Simulation summary

HSE06 run on monoclinic HfO2 in P21/c, Si on Hf's site next to Si on Hf's site finished: (+1/0) level relative to the valence band maximum = 0.93 eV, (+1/0) level's depth below the conduction band minimum = 4.76 eV, (0/−2) level relative to the valence band maximum = 4.80 eV, (0/−2) level's depth below the conduction band minimum = 0.88 eV
HSE06 run on Bi3In5S12 in C2/m, substitutional manganese on the indium site, site 4i at 0.4 0 0.01 finished: (+5/+4) level relative to the valence band maximum = 0.46 eV, (+5/+4) level's depth below the conduction band minimum = 1.63 eV, (+4/+3) level relative to the valence band maximum = 0.57 eV, (+4/+3) level's depth below the conduction band minimum = 1.53 eV
HSE06 run on La40O60 glass, interstitial silver, mean over sites (remark: this method failed its lab check; a learned potential made the glass) finished: (0/−1) level relative to the valence band maximum = 2.78 eV, (0/−1) level's depth below the conduction band minimum = 1.96 eV, (+3/+1) level relative to the valence band maximum = 1.14 eV, (+3/+1) level's depth below the conduction band minimum = 3.61 eV, (+1/−1) level relative to the valence band maximum = 3.01 eV, (+1/−1) level's depth below the conduction band minimum = 1.73 eV
r²SCAN run on α-quartz SiO2 in P3_221, carbon–nitrogen defect pair (C(Si)–N(O)) finished: (0/−1) level relative to the valence band maximum = 3.03 eV
HSE06 run on alpha-GaN, carbon–carbon defect pair (C(Ga)–C(N)) (remark: the host may rearrange around C_Ga–C_N(+4); C_Ga–C_N(+4) may not be converged; the host may rearrange around C_Ga–C_N(+3)) finished: (+4/+3) level relative to the valence band maximum = 0.56 eV, (+4/+3) level's depth below the conduction band minimum = 2.64 eV
HSE06 run on ordered Mg0.75Hg0.25Se in P-43m, selenium-on-mercury antisite defect (remark: further charges may be stable) finished: (+2/+1) level relative to the valence band maximum = 0.45 eV, (+2/+1) level's depth below the conduction band minimum = 1.88 eV, (+1/0) level relative to the valence band maximum = 0.75 eV, (+1/0) level's depth below the conduction band minimum = 1.58 eV, (0/−2) level relative to the valence band maximum = 2.08 eV, (0/−2) level's depth below the conduction band minimum = 0.25 eV
HSE06 run on MgSe2O5 in Pbcn, C on O's site, site 4c at 0 0.43 0.25 (remark: further charges may be stable) finished: (+2/+1) level relative to the valence band maximum = 1.19 eV, (+2/+1) level's depth below the conduction band minimum = 3.21 eV, (+1/0) level relative to the valence band maximum = 2.24 eV, (+1/0) level's depth below the conduction band minimum = 2.16 eV, (0/−2) level relative to the valence band maximum = 2.62 eV, (0/−2) level's depth below the conduction band minimum = 1.77 eV
r2SCAN with HSE06 band edges run on CaCuP in P6_3/mmc, copper monovacancy finished: (0/−1) level relative to the valence band maximum = 0.01 eV, (0/−1) level's depth below the conduction band minimum = 0.40 eV
r2SCAN with HSE06 band edges run on Ca4AsPO in I4mm, interstitial hydrogen finished: (+1/−1) level relative to the valence band maximum = 1.12 eV, (+1/−1) level's depth below the conduction band minimum = 0.91 eV
DD-RSH-CAM run on TbPO4 in I41/amd, C on O's site (remark: further charges may be stable; 4f levels left out) finished: (+4/+2) level relative to the valence band maximum = 2.91 eV, (+4/+2) level's depth below the conduction band minimum = 7.09 eV, (+2/+1) level relative to the valence band maximum = 3.26 eV, (+2/+1) level's depth below the conduction band minimum = 6.74 eV, (+1/0) level relative to the valence band maximum = 3.71 eV, (+1/0) level's depth below the conduction band minimum = 6.28 eV
r2SCAN with HSE06 band edges run on ordered Ga0.25Al0.75N in Pm, nitrogen-on-gallium antisite defect finished: (+2/+1) level relative to the valence band maximum = 1.05 eV, (+2/+1) level's depth below the conduction band minimum = 3.88 eV, (+1/0) level relative to the valence band maximum = 2.38 eV, (+1/0) level's depth below the conduction band minimum = 2.55 eV, (0/−1) level relative to the valence band maximum = 2.53 eV, (0/−1) level's depth below the conduction band minimum = 2.40 eV
r2SCAN with HSE06 band edges run on Ta2O5 in Cm, Sm on Ta's site, site 2a at 0.48 0 0.45 (remark: 4f levels left out) finished: (+2/−1) level relative to the valence band maximum = 0.91 eV, (+2/−1) level's depth below the conduction band minimum = 3.72 eV, (−1/−2) level relative to the valence band maximum = 1.04 eV, (−1/−2) level's depth below the conduction band minimum = 3.60 eV
HSE06 run on ordered Cd0.2Zn0.8Te0.8S0.2 in Imm2, cadmium monovacancy finished: (−1/−2) level relative to the valence band maximum = 0.57 eV, (−1/−2) level's depth below the conduction band minimum = 1.44 eV
HSE06 run on AgZn3GaS5 in P1, silver-on-zinc antisite defect, site 1a at 0.01 0.79 0.41 (remark: further charges may be stable) finished: (0/−1) level relative to the valence band maximum = 0.44 eV, (0/−1) level's depth below the conduction band minimum = 2.41 eV
HSE06 run on Hf3O3N2 in Cm, native nitrogen interstitial finished: (0/−1) level relative to the valence band maximum = 1.86 eV, (0/−1) level's depth below the conduction band minimum = 2.56 eV, (−1/−3) level relative to the valence band maximum = 2.62 eV, (−1/−3) level's depth below the conduction band minimum = 1.81 eV
DD-RSH-CAM run on stibnite-type Bi2S3, substitutional zirconium on the bismuth site, site 4c at 0.01 0.25 0.17 (remark: further charges may be stable) finished: (+2/+1) level relative to the valence band maximum = 0.24 eV, (+2/+1) level's depth below the conduction band minimum = 1.69 eV, (+1/−1) level relative to the valence band maximum = 1.91 eV, (+1/−1) level's depth below the conduction band minimum = 0.02 eV
r2SCAN with HSE06 band edges run on ordered Hf0.75Zr0.25O2 in P1, substitutional chlorine on the oxygen site, site 1a at 0.34 0.64 0.6 finished: (+1/0) level relative to the valence band maximum = 5.03 eV, (+1/0) level's depth below the conduction band minimum = 0.75 eV
r2SCAN+rVV10 with HSE06 band edges run on CsYCdSe3 in Cmcm, selenium monovacancy, site 8f at 0 0.38 0.54 (remark: further charges may be stable) finished: (+2/+1) level relative to the valence band maximum = 0.90 eV, (+2/+1) level's depth below the conduction band minimum = 2.24 eV, (+1/0) level relative to the valence band maximum = 1.14 eV, (+1/0) level's depth below the conduction band minimum = 1.99 eV
HSE06 run on GaAl2N3 in Cc, gallium monovacancy finished: (−2/−3) level relative to the valence band maximum = 2.99 eV, (−2/−3) level's depth below the conduction band minimum = 1.58 eV
HSE06 run on HfZrO4 in P21, interstitial Hf (remark: further charges may be stable) finished: (+1/0) level relative to the valence band maximum = 4.31 eV, (+1/0) level's depth below the conduction band minimum = 1.43 eV
r²SCAN run on HfSiO4 in I41/amd, B on Si's site next to Y on Hf's site finished: (0/−1) level relative to the valence band maximum = 0.42 eV, (−1/−2) level relative to the valence band maximum = 0.90 eV
r²SCAN run on cubic BN, silicon–vacancy defect pair (Si(B)–V(B)) finished: (+1/0) level relative to the valence band maximum = 0.59 eV, (0/−1) level relative to the valence band maximum = 1.64 eV, (−1/−2) level relative to the valence band maximum = 2.52 eV
r2SCAN with HSE06 band edges run on AlV3O9 in C2/c, vanadium monovacancy, site 8f at 0.12 0.1 0.18 (remark: further charges may be stable) finished: (−2/−3) level relative to the valence band maximum = 3.63 eV, (−2/−3) level's depth below the conduction band minimum = 0.27 eV
HSE06 run on alpha-Ga4GeO8 in C2/m, substitutional chromium on the gallium site, site 4i at 0.24 0 0.64 finished: (+1/0) level relative to the valence band maximum = 1.18 eV, (+1/0) level's depth below the conduction band minimum = 3.10 eV